DFT results

Within r2SCAN, Ba2CaCuSb2F14 in C2/c is found to have an effective valence band density of states (300 K) of 4.3e+20 cm^-3, a VB1–VB2 splitting in the spin channel of the VBM of 0.00 eV and a separation of the valence-band edges of the two spin channels of 0.01 eV.
Within r2SCAN, CuLaZn in C2/m is found to have a bare Drude plasma energy of 3.61 eV, a smallest principal value of unscreened ħω_p of 3.19 eV, a first (lowest) plasmon energy of 12.39 eV, a −ε1/ε2 at 633 nm of 0.45, an αs (opaque sample) of 36 % and a visible transmittance T_vis at a film thickness of 10 nm of 26 %.
Within HSE06, Ga on Ti's site in amorphous TiO2 (remark: this method failed its lab check; a learned potential made the glass; the carrier often lies away from the defect) is found to have a site-to-site standard deviation of the ε(0/-1) transition level relative to the valence band maximum of 0.09 eV, a site-to-site standard deviation of the ε(-1/-2) transition level relative to the valence band maximum of 0.09 eV, a site-to-site standard deviation of the ε(-2/-3) transition level relative to the valence band maximum of 0.13 eV and a site-to-site standard deviation of the ε(-1/-3) transition level relative to the valence band maximum of 0.09 eV.
Within PBEsol, CdGePSb in P1 (P1 atomic arrangement with 58% mixed pairs) is found to have an average volume per atom of 26.3 Å³/atom.
Within HSE06, the sulfur-zirconium pair (S_O–Zr_Si) in quartz (silica) in P3₂21 (remark: some electrons of S_O–Zr_Si(-2) may be the host's own) is found to have a complex binding energy (S_O (q = 0) + Zr_Si (q = -1) + e⁻ ⇌ (S_O-Zr_Si) (q = -2), energy released on pairing) of 1.28 eV.
Within r2SCAN, B₁₄Ca₇Rh₂₀ in Fmmm is found to have a Re(ε) at 633 nm of 1.7 and an optical dielectric constant (imaginary part, 633 nm) of 18.
Be₂S₃Zn in Fdd2 was studied in r2SCAN+U, scaled to measurement, where its r2SCAN+U-derived photon energy of Mn(II) emission equals 2.09 eV.
Within r2SCAN+D3(BJ), a (112̄0)-oriented SrZn₂ surface in P6₃/mmc (slab thickness = 8.7 Å) is found to have a surface formation energy of 0.91 J m⁻².
CuF₂MgO in P1 was studied in r2SCAN, where its largest atomic magnetic moment equals 0.60 Bohr magnetons, its μ_0M_s equals 0.00 T and its energetic preference for ferromagnetism over the lowest-lying alternative ordering equals -41 meV per magnetic atom.
Within WC, LaAuGa2 in R-3m (-3% biaxial strain in the (0001) plane) is found to have a mean density of states in a window of roughly ±0.2 eV centred on EF of 0.519 states/eV per atom and a mean Fermi speed of 5.470 10⁵ m/s.
C₁₃H₁₅Cl₄NO₄ in P2₁ was studied in r2SCAN+rVV10, where its E_form equals -0.35 eV/atom.
Within r2SCAN+rVV10, K2NaGaSb2 in Ibam is found to have a volumetric mass density of 3.59 g/cm³, a signed distance to the hull of all other phases (positive above) of -28 meV per atom and a cohesive energy of the solid of 2.50 eV/atom.